Simulation summary

| Compound | Symmetry | System | Functional | Remark | Result | experiment |
|---|---|---|---|---|---|---|
| PtSr2O4 | I4_1/acd | - | r2SCAN | - | elastic constant (C11) 198 GPa; elastic constant (C12) 127 GPa; elastic constant (C13) 79.3 GPa; elastic constant (C33) 253 GPa; elastic constant (C44) 5.8 GPa; elastic constant (C66) 96.0 GPa | - |
| AlFe6Mn | Cmmm | - | r2SCAN | - | net moment 1.3 μB/atom | - |
| AlB2-type MnB2 | P6/mmm | - | r2SCAN | - | lattice constant a 3.005 Å; lattice constant c 3.020 Å; density 5.381 g/cm³; mean distance to the nearest neighbour 1.923 Å; shortest distance from Mn to its first shell of neighbours 2.300 Å; longest distance from Mn to its first shell of neighbours 2.300 Å | a = 3.009, c = 3.037 Å (hexagonal), density = 5.37 g/cm³ (X-ray density) |
| namansilite (MnNaSi2O6) | - | at T = 600 K | r2SCAN+U | - | lattice thermal conductivity within one 100 nm grain (a) 3.1 W/(m K); lattice thermal conductivity within one 100 nm grain (b) 3.2 W/(m K); lattice thermal conductivity within one 100 nm grain (c) 4.6 W/(m K) | - |
| Mn3Si | Pm-3n | - | PBEsol | - | lowest optical phonon at the zone centre (negative if imaginary) 171.8 cm⁻¹ | - |
| amorphous TeO2 | - | F on O's site, mean over sites | r2SCAN | the same calculation in HSE06 failed its lab check; a learned potential made the glass | transition level above valence band (+1/0) 2.37 eV; transition level above valence band (0/-1) 1.49 eV; transition level above valence band (+1/-1) 1.93 eV | - |
| K3HTe | Pm-3m | - | r2SCAN+rVV10 | - | mean Bader charge (K) 0.77 e; mean Bader charge (H) -0.76 e; mean Bader charge (Te) -1.54 e | - |
| Na6AsPS8 | Pm | - | PBEsol | doubtful | mean electron mass 1.86 m_e | - |